1. delafossite CuGaO2: BEEF-vdW cell volume V (hexagonal axes) 139.2 Å³, number of formula units Z 3
2. Hg2STe [R3m]: Stillinger-Weber (force field) unit cell volume (hexagonal axes) 348.2 Å³, number of formula units Z 3, volume per atom 29.02 Å³
3. ScPt5Ge [P4/mmm]: DFT-r2SCAN volume of the conventional unit cell 112.8 Å³, number of atoms in the cell 7, volume per atom 16.11 Å³
4. In3TiSe3S2 [P-3]: r²SCAN+rVV10 unit cell volume 960.1 Å³, number of atoms in the cell 36
5. Ce5V2O12 [P1]: r²SCAN+U unit cell volume 266.2 Å³, number of formula units Z 1, volume per atom 14.01 Å³
6. BN [P-6m2]: r²SCAN+rVV10 unit-cell volume 34.96 Å³, number of atoms in the cell 4
7. CoNiGe [P6_3/mmc]: DFT-r2SCAN unit cell volume (Z = 2) 69.78 Å³
8. MgZnSn2Se3Te [Cm]: DFT-HSE06 unit cell volume 448.7 Å³, number of atoms in the cell 16
9. CdCN2 [R-3m]: DFT-r2SCAN unit cell volume (hexagonal axes) 159.7 Å³, number of formula units Z 3, volume per atom 13.31 Å³
10. Hf5Ge2N4 [R-3m]: DFT-r2SCAN volume of the unit cell (hexagonal axes, 33 atoms) 450.1 Å³, volume per atom 13.64 Å³
11. CsBe3MnF9 [P-6c2]: PBE+U cell volume 427.6 Å³, number of formula units Z 2, volume per atom 15.27 Å³
12. InCuGa2O4 [P-6m2]: DFT-PBEsol volume of the unit cell 94.55 Å³, number of atoms in the cell 8
13. CdMgSSe [P3m1]: DFT-PBE unit cell volume 105.4 Å³, number of formula units Z 1
14. ilmenite CdTiO3: DFT-r2SCAN unit-cell volume (hexagonal axes, Z = 6) 354.6 Å³, volume per atom 11.82 Å³
15. monoclinic WO3 [P2_1/c]: DFT-r2SCAN cell volume 430.8 Å³, number of formula units Z 8, volume per atom 13.46 Å³
16. BaMgTa2O6 [Fm-3m]: DFT-PBEsol volume of the conventional unit cell (Z = 4) 520.0 Å³
17. TaNiCu2 [P4mm]: DFT-HSE06 unit-cell volume 52.23 Å³, number of formula units Z 1
18. SbB3O6 [C2]: DFT-r2SCAN conventional cell volume 221.0 Å³, number of atoms in the cell 20, volume per atom 11.05 Å³
19. ordered InP0.25As0.5Sb0.25 [Cm]: DFT-r2SCAN unit cell volume 470.1 Å³, number of atoms in the cell 16
20. Pd10ZnCd [P4/mmm]: DFT-r2SCAN conventional cell volume 182.0 Å³, number of formula units Z 1
21. TaAs [I4_1md]: DFT-PBE unit-cell volume 141.1 Å³, number of atoms in the cell 8, volume per atom 17.64 Å³
22. SrZnSb [C2/m]: r²SCAN+rVV10 cell volume V (Z = 4) 349.3 Å³
23. Eu7GdEr8Te16 [R-3m]: r²SCAN+rVV10 conventional cell volume (hexagonal axes, 96 atoms) 2904 Å³
24. NaCl-type ThAs: DFT-r2SCAN cell volume 217.4 Å³, number of atoms in the cell 8
25. Zn3TeO6 [R3]: DFT-r2SCAN unit cell volume (hexagonal axes) 321.9 Å³, number of formula units Z 3
26. HfTi4N5 [Immm]: SevenNet-0 (machine-learned potential) unit-cell volume 201.7 Å³, number of formula units Z 2
27. Ba2SmInSe5 [Cmc2_1]: r²SCANh unit cell volume (Z = 4) 1107 Å³
28. Al2PAs [P3m1]: DFT-PBEsol conventional cell volume (12 atoms) 259.4 Å³
29. Li2BeSbH [R3m]: DFT-HSE06 unit-cell volume (hexagonal axes, Z = 3) 228.3 Å³
30. AgPd2Sn4 [R-3m]: PET-OMat-S (machine-learned potential) volume of the unit cell (hexagonal axes, Z = 3) 480.3 Å³
31. Ba2HfZrF12 [C222]: DFT-r2SCAN cell volume (32 atoms) 474.0 Å³, volume per atom 14.81 Å³
32. Li10Ti2Si3O15 [Cmc2_1]: DFT-r2SCAN unit cell volume (Z = 4) 1231 Å³